First-principles data

GaInTe5 in I-4, No. 82, gap: own, wavelength: 589, thickness: 500 / r2SCAN+rVV10 / calculated height of the onset of absorption above the band gap: 0.08 eV / calculated Kane energy of the transition across the least direct gap: 1.17 eV / spread of the onset of absorption between polarisations: 0.37 eV / absorption coefficient at 589 nm: 43.98 per μm / limiting solar efficiency of a film 500 nm thick: 30.1 %
LuO3Y in Cm, No. 8, gap: HSE06, wavelength: 589, thickness: 500 / an independent-particle absorption spectrum (r2SCAN, shifted to HSE06's gap) / calculated height of the onset of absorption above the band gap: 0.32 eV / spread of the onset of absorption between polarisations: 0.14 eV / absorption coefficient at 589 nm: 0.00 per μm / limiting solar efficiency of a film 500 nm thick: 0.0 % / refractive index at 589 nm: 1.99 / birefringence at 589 nm: 0.046
AlO6SbSn in P312, No. 149, gap: HSE06, wavelength: 589, thickness: 500 / an independent-particle absorption spectrum (r2SCAN, shifted to HSE06's gap) / calculated height of the onset of absorption above the band gap: 0.12 eV / spread of the onset of absorption between polarisations: 0.55 eV / absorption coefficient at 589 nm: 0.00 per μm / limiting solar efficiency of a film 500 nm thick: 0.7 % / refractive index at 589 nm: 1.94 / birefringence at 589 nm: 0.052
CKNO in R-3m, No. 166, gap: HSE06, wavelength: 532, thickness: 500 / an independent-particle absorption spectrum (r2SCAN, shifted to HSE06's gap) / calculated height of the onset of absorption above the band gap: 0.93 eV / refractive index at 532 nm: 1.50 / birefringence at 532 nm: 0.346
Be2F5Rb in C2, No. 5, gap: HSE06, wavelength: 589, thickness: 500 / an independent-particle absorption spectrum (r2SCAN, shifted to HSE06's gap) / calculated height of the onset of absorption above the band gap: 0.09 eV / spread of the onset of absorption between polarisations: 0.65 eV / absorption coefficient at 589 nm: 0.00 per μm / limiting solar efficiency of a film 500 nm thick: 0.0 % / refractive index at 589 nm: 1.34 / birefringence at 589 nm: 0.005 [experimental value: Be2F5Rb (phase not stated): refractive index 1.332 (mean index)]
orthorhombic Sb2Se3 in Pnma, No. 62, gap: HSE06, wavelength: 589, thickness: 500 / an independent-particle absorption spectrum (r2SCAN+rVV10, shifted to HSE06's gap) / calculated height of the onset of absorption above the band gap: 0.10 eV / spread of the onset of absorption between polarisations: 0.21 eV / absorption coefficient at 589 nm: 26.11 per μm / limiting solar efficiency of a film 500 nm thick: 29.7 % / refractive index at 589 nm: 5.35 / birefringence at 589 nm: 1.697 [experimental value: refractive index 4.939 (at 800 nm, crystalline state, ellipsometry)]
AgAlO2 in I-42d, No. 122, gap: HSE06, wavelength: 532, thickness: 500 / an independent-particle absorption spectrum (r2SCAN, shifted to HSE06's gap) / calculated height of the onset of absorption above the band gap: 0.45 eV / spread of the onset of absorption between polarisations: 0.24 eV / absorption coefficient at 532 nm: 0.00 per μm / limiting solar efficiency of a film 500 nm thick: 6.4 % / refractive index at 532 nm: 1.96 / birefringence at 532 nm: 0.015
Br3Cu2Ga3Se4 in Pm, No. 6, gap: HSE06, wavelength: 589, thickness: 500 / an independent-particle absorption spectrum (r2SCAN+D4, shifted to HSE06's gap) / calculated height of the onset of absorption above the band gap: 0.15 eV / spread of the onset of absorption between polarisations: 0.68 eV / absorption coefficient at 589 nm: 1.34 per μm / limiting solar efficiency of a film 500 nm thick: 21.4 % / refractive index at 589 nm: 2.45 / birefringence at 589 nm: 0.266
ClTeY in P4/nmm, No. 129, gap: HSE06, wavelength: 589, thickness: 500 / an independent-particle absorption spectrum (r2SCAN, shifted to HSE06's gap) / calculated height of the onset of absorption above the band gap: 0.32 eV / refractive index at 589 nm: 3.17 / birefringence at 589 nm: 0.298
Ba3O5Si in I4/mcm, No. 140, gap: G0W0, wavelength: 589, thickness: 500 / an independent-particle absorption spectrum (r2SCAN, shifted to G0W0's gap) / calculated height of the onset of absorption above the band gap: 0.53 eV / refractive index at 589 nm: 1.83 / birefringence at 589 nm: 0.009
FGdO in I4/m, No. 87, gap: HSE06, wavelength: 589, thickness: 500 / an independent-particle absorption spectrum (r2SCAN, shifted to HSE06's gap) / calculated height of the onset of absorption above the band gap: 0.27 eV / refractive index at 589 nm: 1.63 / birefringence at 589 nm: 0.069 [experimental value: FGdO (phase not stated): refractive index 1.8 (at 589 nm)]
GaO4Sb in Cmmm, No. 65, gap: HSE06, wavelength: 589, thickness: 500 / an independent-particle absorption spectrum (r2SCAN, shifted to HSE06's gap) / calculated height of the onset of absorption above the band gap: 0.75 eV / spread of the onset of absorption between polarisations: 0.77 eV / absorption coefficient at 589 nm: 0.00 per μm / limiting solar efficiency of a film 500 nm thick: 0.3 % / refractive index at 589 nm: 1.97 / birefringence at 589 nm: 0.087
LiCaP in P4/nmm, gap: own, wavelength: 589, thickness: 500 / r2SCAN meta-GGA / calculated height of the onset of absorption above the band gap: 0.04 eV / calculated Kane energy of the transition across the least direct gap: 4.37 eV / spread of the onset of absorption between polarisations: 0.57 eV / absorption coefficient at 589 nm: 4.52 per μm / limiting solar efficiency of a film 500 nm thick: 27.2 % / refractive index at 589 nm: 2.96
F2TeTh in Pmmn, No. 59, gap: HSE06, wavelength: 500, thickness: 500 / an independent-particle absorption spectrum (r2SCAN+D4, shifted to HSE06's gap) / calculated height of the onset of absorption above the band gap: 0.15 eV / spread of the onset of absorption between polarisations: 0.07 eV / absorption coefficient at 500 nm: 12.91 per μm / limiting solar efficiency of a film 500 nm thick: 16.3 % / refractive index at 500 nm: 3.24 / birefringence at 500 nm: 0.766
B6ClK3O10 in R3m, No. 160, gap: HSE06, wavelength: 532, thickness: 500 / an independent-particle absorption spectrum (r2SCAN, shifted to HSE06's gap) / calculated height of the onset of absorption above the band gap: 0.09 eV / spread of the onset of absorption between polarisations: 0.09 eV / absorption coefficient at 532 nm: 0.00 per μm / limiting solar efficiency of a film 500 nm thick: 0.0 % / refractive index at 532 nm: 1.58 / birefringence at 532 nm: 0.041 [experimental value: size of the birefringence 0.0464 (single crystal, at 1064 nm, minimum deviation)]
GaInO6Te in P312, No. 149, gap: HSE06, wavelength: 1064, thickness: 500 / an independent-particle absorption spectrum (r2SCAN, shifted to HSE06's gap) / calculated height of the onset of absorption above the band gap: 0.18 eV / spread of the onset of absorption between polarisations: 0.31 eV / absorption coefficient at 1064 nm: 0.00 per μm / limiting solar efficiency of a film 500 nm thick: 4.1 % / refractive index at 1064 nm: 1.99 / birefringence at 1064 nm: 0.049